Calculations on ZrHSeCl (R3m, No. 160) with r2SCAN+rVV10 yield a bulk modulus K of 43 GPa.
With r²SCAN, we obtain for Y<sub>3</sub>Ag<sub>4</sub>Sn<sub>2</sub>Si<sub>2</sub> (Immm, No. 71) a bulk modulus K of 91 GPa.
Calculations on Ta<sub>12</sub>WO<sub>33</sub> (C2, No. 5) with r²SCAN yield a bulk modulus K of 190 GPa.
With r2SCAN+rVV10, we obtain for Sr<sub>3</sub>Mg<sub>2</sub>As<sub>4</sub> (C2/m, No. 12) a bulk modulus K of 49 GPa.
With r²SCAN, we obtain for BaIr<sub>2</sub>Al<sub>9</sub> (P6/mmm, No. 191) a bulk modulus K of 94 GPa.
Calculations on LaCuO<sub>3</sub> (Ama2, No. 40) with r²SCAN yield a bulk modulus K of 126 GPa.
With r2SCAN+rVV10, we obtain for Sc<sub>5</sub>Sb<sub>4</sub>Te (I4/m, No. 87) a bulk modulus K of 72 GPa.
Calculations on rhodium(IV) oxide (P4<sub>2</sub>/mnm, No. 136) with r²SCAN yield a bulk modulus K of 256 GPa.